DFT results

| Crystal | Symmetry | System | Method | Remark | Result |
|---|---|---|---|---|---|
| hexagonal antiperovskite Ba3SbN | #194 | - | GW (G₀W₀@r2SCAN) | - | calculated E_g^dir 1.50 eV; quasiparticle weight at the valence band maximum 0.73; renormalisation factor Z at the conduction-band minimum 0.78; calculated band gap with SOC 1.41 eV; calculated lowest direct bandgap including spin-orbit interaction 1.41 eV |
| Ba2NdSbO6 | #148 | - | r2SCAN | - | electric field gradient (EFG) V_zz at antimony nuclei 0.191 ×10²¹ V/m²; η of the EFG at Sb 0.00 |
| MgSnC2N4 | R-3m | - | PBEsol | - | crystal density 3.513 g/cm3; mean nearest-neighbour (NN) spacing 1.524 Å; lattice parameter a 3.485 Å; unit cell dimension c 30.08 Å; mean distance d_avg of the 6 nearest atoms from the Sn site 2.484 Å |
| Zn3(PO4)2 | P21/c | - | r2SCAN | - | bulk modulus B 101 GPa |
| NaAs | #14 | - | r2SCAN | - | band gap pressure coefficient 49.6 meV/GPa; calculated dE_g/d ln V -1.41 eV; calculated V(∂E_g^dir/∂V) -1.63 eV; incompressibility K 28.4 GPa |
| PdZr2S4 | #8 | - | r2SCAN | - | 44 component of the elastic stiffness tensor in Voigt notation 45.3 GPa; 55 component of the elastic stiffness tensor in Voigt notation 34.1 GPa; 66 component of the elastic stiffness tensor in Voigt notation 17.5 GPa; 15 component of the elastic stiffness tensor in Voigt notation 2.9 GPa; 25 component of the elastic stiffness tensor in Voigt notation -4.6 GPa; 35 component of the elastic stiffness tensor in Voigt notation -25.1 GPa |
| Pd8Zn2P | #12 | - | r2SCAN | - | average volume per atom 14.8 A^3/atom |
| CaCu4In8 | #12 | neutral indium vacancy (site 2 of 4), 26-atom cell, chemical potentials of the pure elements | PET-OMat-S (machine-learned potential) | - | formation enthalpy 0.35 eV |
| Hf2Pd2InSb | #122 | - | r2SCAN | - | electric field gradient (EFG) V_zz at hafnium nuclei -7.36 ×10²¹ V/m²; η of the EFG at Hf 0.92; modulus of the hafnium nuclear quadrupole coupling e²Qq/h 600 MHz; max. NQR freq. (Hf) 117 MHz; electric field gradient (EFG) V_zz at indium nuclei -1.19 ×10²¹ V/m²; η of the EFG at In 0.00 |
| Nb8Al | #69 | - | r2SCAN | - | softest optical mode frequency at q = 0 (negative if unstable) 99.21 cm⁻¹ |
| BaRu2O6 | #162 | - | HSE06 | - | optical permittivity ε_opt 6.19; refractive index 2.49; birefringence magnitude 0.909; optical reflectivity at photon energies below E_g 0.182; electronic polarisability 20.3 Å³ per formula unit |
| orthorhombic Ti9Se2(010) on a rhombohedral KPrTe2(10-14) substrate | - | - | r2SCAN+rVV10 with HSE06 band edges | this method failed a lab check: a barrier's change between two metals on one substrate; 4f levels left out | electron barrier height 0.15 eV; hole barrier height 1.45 eV |
| Nb3C2As | #194 | - | r2SCAN | - | 11 component of the elastic stiffness tensor in Voigt notation 346 GPa; 12 component of the elastic stiffness tensor in Voigt notation 89.2 GPa; 13 component of the elastic stiffness tensor in Voigt notation 209 GPa; 33 component of the elastic stiffness tensor in Voigt notation 357 GPa; 44 component of the elastic stiffness tensor in Voigt notation 157 GPa |
| Ti3S4Te2 | #164 | - | r2SCAN+D3(BJ) | - | average volume per atom 21.6 A^3/atom |
| SrVF6 | #2 | - | r2SCAN+U | - | band gap pressure coefficient -12.2 meV/GPa; calculated dE_g/d ln V 0.60 eV; calculated V(∂E_g^dir/∂V) 0.56 eV; slope of ln(magnetic moment) vs. ln(volume) 0.03; incompressibility K 49.4 GPa |
| HfWS3Se | #160 | in the unit cell of TiWS3Se | HSE06+D3(BJ) | - | calculated bandgap 0.00 eV |
| MgAg4As2 | #166 | - | vdW-DF-cx | - | density of states within about 0.2 eV of the Fermi energy 0.133 states/eV per atom |
| IrPtNiGa | #129 | - | MACE-MPA-0 (machine-learned potential) | - | elastic tensor component C44 88.08 GPa; ν_VRH 0.361; speed of sound (longitudinal, polycrystalline) 4.472 km/s; polycrystalline transverse sound velocity 2.088 km/s; θ_D from the mean sound velocity 292.1 K |
| CuAsF6 | #163 | - | r2SCAN shifted to the HSE06 gap | - | calculated absorption onset relative to the band gap 0.04 eV; photon energy at which the direct absorption coefficient reaches 10 μm⁻¹ 2.27 eV; α_direct at λ = 589 nm 8.8 per μm; limiting efficiency of a 0.5-micrometre-thick solar cell based on the direct absorption spectrum 29.4 % |
| Cd3BeS4 | I-42m | - | r2SCAN | - | average Cd Bader charge 0.93 e; average Be Bader charge 1.68 e; average S Bader charge -1.12 e |
| GaGe | #36 | - | PBEsol | - | formation energy per atom 0.06 eV atom⁻¹ |
| GdCI | #12 | - | r2SCAN+rVV10 | - | average Gd Bader charge 1.74 e; average C Bader charge -1.08 e; average I Bader charge -0.67 e |
| SmCuSb2 | P4/nmm | 121Sb Mössbauer spectrum | r2SCAN | - | mean isomer shift δ with respect to InSb 0.20 mm/s |
| W7Cu | #12 | - | EAM (force field) | - | bulk modulus B 260 GPa |
| TiIrGe | #187 | [0001] axis strained uniaxially by +0.75% | PBEsol | - | average volume per atom 14.8 A^3/atom |
| cubic TiW(110) [bcc (110)] on a cubic CdTe(110) substrate | - | - | r2SCAN+rVV10 with HSE06 band edges | this method failed a lab check: a barrier's change between two metals on one substrate | electron barrier height -0.26 eV; hole barrier height 1.55 eV |
| Mg8IrGe2 | #12 | - | r2SCAN | - | real part of the dielectric function at 633 nm 8.0; imaginary relative permittivity (2nk) at 633 nm 31 |
| ZnAl2SiAs4 | #121 | - | r2SCAN | - | average volume per atom 22.2 A^3/atom |
| B32 LiGa(111) deposited on hexagonal AuSn(0001) | - | - | r2SCAN+rVV10 | - | shortest film–substrate distance 2.49 Å; ΔΦ (LiGa relative to AuSn) -1.62 eV |
| LaCoZn | #187 | in the unit cell of LaIrZn | WC | - | density of states within about 0.2 eV of the Fermi energy 0.899 states/eV per atom; Fermi velocity averaged over the Fermi surface 2.732 10⁵ m/s; highest spin magnetic moment among all atomic sites 0.000 Bohr magnetons |
| LaIr2Zn5 | #71 | - | r2SCAN | - | bare Drude plasma energy 4.56 eV; minimum unscreened plasma energy over polarizations 3.85 eV; lowest plasmon energy 14.10 eV; plasmonic figure of merit −ε′/ε″ at 633 nm 0.64; absorptance averaged over the solar spectrum in the opaque limit 33 %; luminous transmittance of a 10 nm thick film 27 % |
| a-SiZrO4–GaN interface | - | - | r2SCAN with hybrid band edges | a learned potential made the glass; this method failed a lab check: barrier for electrons | electron tunneling barrier 2.352 eV |